{"formula": "Ca3SrO4", "sg": "No. 12", "xc": "r2SCAN meta-GGA", "ρ_calc [g/cm³]": 3.86, "energy above the lowest-energy combination of other phases [meV atom⁻¹]": 24, "cohesive energy Ec [eV atom⁻¹]": 5.56}
{"formula": "SnZn4SSe4", "sg": "No. 160", "xc": "GGA-PBEsol", "ρ_calc [g/cm³]": 6.305, "mean distance to the closest neighbouring atom [angstrom]": 2.634, "a-axis length [angstrom]": 3.782, "unit-cell parameter c [angstrom]": 46.45, "avg. NN distance at the Zn site (6 neighbors) [angstrom]": 2.640}
{"formula": "plumbic oxide", "sg": "No. 10", "experimental value": "PbO2 (P42/mnm): cohesive energy = 3.34 eV per atom (heats of formation); PbO2 (tetragonal, P42/mnm): density = 9375 kg/m³ (293 K)", "xc": "r2SCAN meta-GGA", "ρ_calc [g/cm³]": 8.43, "cohesive energy Ec [eV atom⁻¹]": 3.71, "density of states at the Fermi level [per eV per atom]": 0.036}
{"formula": "OsRa2O6", "sg": "No. 164", "xc": "r2SCAN meta-GGA", "ρ_calc [g/cm³]": 8.92, "energy above the lowest-energy combination of other phases [meV atom⁻¹]": -104, "cohesive energy Ec [eV atom⁻¹]": 5.18}
{"formula": "amorphous Fe60Co30P10", "xc": "r2SCAN meta-GGA", "remark": "a learned potential made the glass", "volumetric mass density [g/cm³]": 7.717, "average atomic coordination": 12.5, "mean bond distance [angstrom]": 2.553, "formation energy E_f [eV atom⁻¹]": -0.0293}
{"formula": "amorphous As41Se59", "xc": "r2SCAN+rVV10", "remark": "a learned potential made the glass", "density d [g/cm³]": 4.46}
{"formula": "CoBa4S5", "sg": "No. 123", "xc": "r2SCAN meta-GGA", "ρ_calc [g/cm³]": 3.78, "energy above the lowest-energy combination of other phases [meV atom⁻¹]": 297, "cohesive energy Ec [eV atom⁻¹]": 4.51}
{"formula": "Cs3VO5", "sg": "No. 19", "xc": "r2SCAN meta-GGA", "ρ_calc [g/cm³]": 4.31, "energy above the lowest-energy combination of other phases [meV atom⁻¹]": 73, "cohesive energy Ec [eV atom⁻¹]": 4.35}